Calculations on Sb-121 Mossbauer data on orthorhombic ordered RhSb0.5As0.5 in Pmc2_1 with r2SCAN meta-GGA yield an isomer shift against InSb (Sb) of 0.97 mm/s, a quadrupole coupling (Sb) of 5.19 mm/s, a field gradient Vzz (Sb) of -11.8 ×10²¹ V/m² and a field gradient's asymmetry (Sb) of 0.95.
Calculations on Sb-121 Mossbauer data on monoclinic BaCaSbF7 in P2_1/c with r2SCAN meta-GGA yield an isomer shift against InSb (Sb) of -6.49 mm/s, a quadrupole coupling (Sb) of 11.60 mm/s, a field gradient Vzz (Sb) of -26.4 ×10²¹ V/m² and a field gradient's asymmetry (Sb) of 0.25.
Calculations on the 121Sb Mössbauer spectrum of rock-salt ErSb in Fm-3m with r2SCAN+rVV10 yield an isomer shift against InSb (Sb) of 1.54 mm/s and a quadrupole coupling (Sb) of 0.00 mm/s.
Calculations on the 121Sb Mössbauer spectrum of PdGaSb in F-43m with r2SCAN meta-GGA yield an isomer shift against InSb (Sb) of -0.84 mm/s and a quadrupole coupling (Sb) of 0.00 mm/s.